Simulation summary

HSE06 gives ordered Cs0.5Rb0.5Mg0.5Cd0.5Sb (Pmm2, orthorhombic) (SL with (m, n) = (1, 1)) an electron effective mass of 0.18 electron masses.
r2SCAN+rVV10 predicts that NaInSn2Br6 (P1, triclinic) has an electron effective mass of 0.91 electron masses.
LDA gives BaPH (R3m, rhombohedral) an electron effective mass of 0.40 electron masses.
r2SCAN+SOC gives ThRhSb (F-43m, cubic) an electron effective mass of 0.36 electron masses.
r2SCAN gives LaHfO2N (I212121, orthorhombic) an electron effective mass of 0.71 electron masses.
r2SCAN gives ordered In0.5Ga0.5AlO3 (R-3, rhombohedral) an electron effective mass of 0.34 electron masses.
r2SCAN+U predicts that Bi2CoTiO6 (Pm, monoclinic) has an electron effective mass of 0.40 electron masses.
r2SCAN+U predicts that Mn2GeO4 (Pbam, orthorhombic) has an electron effective mass of 0.33 electron masses.
r2SCAN+U gives NiAl2O4 (Cm) an electron effective mass of 18.00 electron masses.
AM05+U predicts that Cd6S3Se2Te (P31m, trigonal) has an electron effective mass of 0.08 electron masses.
r2SCAN+rVV10 gives Sr3PbS4 (Pmmm, orthorhombic) an electron effective mass of 0.28 electron masses.
GLLB-SC predicts that InGa7Se5S3 (P3m1) (at 4.5 GPa) has an electron effective mass of 0.51 electron masses.
r2SCAN+rVV10 gives CsGdCrS3 (Cmcm, orthorhombic) an electron effective mass of 2.20 electron masses.
r2SCAN gives Na4KI5 (R-3m) an electron effective mass of 0.30 electron masses.
r2SCAN+rVV10 predicts that C4H10K2O12P4Zn2 (P-1, triclinic) has an electron effective mass of 0.72 electron masses.
r2SCAN+rVV10 predicts that C5H14N2O7Se2V (P21) has an electron effective mass of 41.00 electron masses.
r2SCAN predicts that PbZrO3 (Cm, monoclinic) has an electron effective mass of 0.38 electron masses.
r2SCAN gives ordered Zn0.6Mg0.4S0.2Te0.8 (R3m, rhombohedral) an electron effective mass of 0.18 electron masses.
r2SCAN+D3(BJ)-ATM+SOC predicts that ordered Ga0.2Al0.8As0.6Sb0.4 (I-4m2, tetragonal) has an electron effective mass of 0.17 electron masses.
r2SCAN predicts that RuTeSe (P21/c) has an electron effective mass of 0.88 electron masses.
r2SCAN+U gives UV2O6 (P42/mnm, tetragonal) an electron effective mass of 37.00 electron masses.
r2SCAN+rVV10 gives YZnCl5 (C2/c, monoclinic) an electron effective mass of 1.10 electron masses.
r2SCAN gives Fr4PtS (P4/mmm, tetragonal) an electron effective mass of 0.34 electron masses.
MS2 gives Ba2SrSn2O7 (I4/mmm, tetragonal) an electron effective mass of 0.35 electron masses.